Simulation summary

Q: What does r2SCAN+rVV10 give for trigonal ordered W$_{0.75}$Mo$_{0.25}$SeS (space group No. 156)?
A: The E$_{hull}$ is 29 meV/atom, the cohesive energy is 5.30 eV/atom, the mass per unit volume is 7.81 g/cm3 and the formation energy with SOC is -0.753 eV/atom.

Q: What does DFT-r2SCAN give for hexagonal LaGe$_3$ (space group No. 194)?
A: The Ge quadrupolar coupling constant C$_Q$ (absolute value) is 32.1 MHz and the highest zero-field quadrupole resonance frequency of the Ge nuclei is 4.91 MHz.